Calculated properties

r²SCAN run on orthorhombic TlPbI₃ (space group Cmcm) finished: formation energy = -0.77 eV per atom
r²SCAN+rVV10 run on Ba6AsTe2Br3 (space group C2/m) finished: formation energy = -1.98 eV per atom
GGA-PBEsol run on Cu6InSn (space group P-3m1), 2 + 2 superlattice finished: formation energy = -0.02 eV per atom
PBE+U run on rhombohedral RbLi₆VO₆ (space group R-3m) finished: formation energy = -2.19 eV per atom
r²SCAN run on orthorhombic VCoAs (space group Pnma) finished: formation energy = -0.44 eV per atom
r²SCAN+U run on hexagonal Cs2NaFeF6 (space group R-3m) finished: formation energy = -2.96 eV per atom
r²SCAN+rVV10 run on Cu2ZnSnTe3Se (space group Cm) finished: formation energy = -0.29 eV per atom
r²SCAN run on tetragonal LaRhAuSi₂ (space group I-4m2) finished: formation energy = -0.82 eV per atom
r²SCAN run on hexagonal RaPtO₃ (space group P6₃mc) finished: formation energy = -1.67 eV per atom
r²SCAN run on Sr2GaSn (space group Amm2) finished: formation energy = -0.68 eV per atom
TM run on YPdCd (space group P-62m) (remark: doubtful: it includes the strain energy of another functional's geometry) finished: formation energy = -0.64 eV per atom
GGA-PBEsol run on cubic In₃Sn (space group Pm-3m) finished: formation energy = 0.01 eV per atom